We ran r²SCAN on lammerite-β (Cu3(AsO4)2) (space group P21/c) and found that its conduction-band effective mass is 4.40 m_0.
When LaMnSbO6 (space group P312) (-2% biaxial strain in the (10-10) plane) is calculated with r²SCAN, the frequency of the lowest Γ-point optical mode (negative values denote imaginary frequencies) is 118.4 cm⁻¹.
When Cs3PbCo2F9 (space group P-3m1) is calculated with HSE06, the calculated smallest valence-to-conduction band separation at the same k-point is 5.20 eV and the calculated band-gap energy (incl. SOC) is 5.08 eV.
We ran r²SCAN on HfTiC (space group P3m1) and found that its unscreened Drude plasma energy is 3.61 eV, its unscreened plasma energy (minimum over polarisation directions) is 2.62 eV, its lowest plasmon energy is 16.90 eV, its −ε1/ε2 at 633 nm is 0.01, its total solar absorptance of an opaque surface is 52 % and its luminous transmittance of a 10 nm thick film is 44 %.